Calculated properties

| compound | symmetry | theory | hull distance [meV per atom] | E_coh [eV/atom] | electronic DOS g(EF) [per eV per atom] | bare linear specific-heat coefficient γb [mJ/(mol K²)] | ρ [g cm⁻³] |
|---|---|---|---|---|---|---|---|
| Al4Ni15Co | P4/mmm, #123 | DFT (r2SCAN) | 5 | 4.78 | 0.57 | 26.8 | 7.98 |